Calculated properties

crystal  space group  functional  unit cell volume (16 atoms) [Å³]
cesium rubidium fluoride (CsRbF2)  Pnma  r²SCAN  390.7